Calculated properties

| compound | space group | method | result |
|---|---|---|---|
| strontium calcium tin oxide SrCaSn2O6 | P4/mmm | rigid-ion Morse (force field) | unit cell volume 132.0 Å³; number of formula units Z 1 |
| chromium manganese iridium silicide CrMnIrSi | F-43m | r²SCAN | unit cell volume 204.2 Å³; number of formula units Z 4 |
| praseodymium iridium chloride PrIrCl | P-3m1 | r²SCAN+D4 | unit-cell volume (Z = 2) 159.8 Å³ |
| CoTa2S6 | P-1 | r²SCAN+rVV10 | volume of the unit cell 351.9 Å³; number of formula units Z 2 |
| beryllium copper gallium telluride BeCuGaTe3 | Cm | revPBE0+SOC | unit cell volume (Z = 2) 314.9 Å³ |
| Pt4AlSi | P4/mmm | r²SCAN | cell volume V 93.84 Å³; number of atoms in the cell 6; volume per atom 15.64 Å³ |
| cubic boron monoarsenide | F-43m | r²SCAN | unit cell volume 109.4 Å³; number of formula units Z 4 |
| SnAsO4 | I-4m2 | MACE-MPA-0 (machine-learned potential) | volume of the conventional unit cell (Z = 2) 161.0 Å³ |
| thallium beryllium vanadium fluoride TlBe2VF8 | R-3 | r²SCAN+U | unit cell volume (hexagonal axes, Z = 3) 486.7 Å³; volume per atom 13.52 Å³ |
| Zr3CN2 | C2/m | GGA-PBE | unit-cell volume (Z = 4) 298.4 Å³ |
| Cu2Ga3Al3 | P-4m2 | GGA-PBEsol | volume of the conventional unit cell 120.0 Å³; number of atoms in the cell 8 |
| ScIn2GaN4 | C2/m | PET-OMat-S (machine-learned potential) | unit-cell volume 190.7 Å³; number of formula units Z 2 |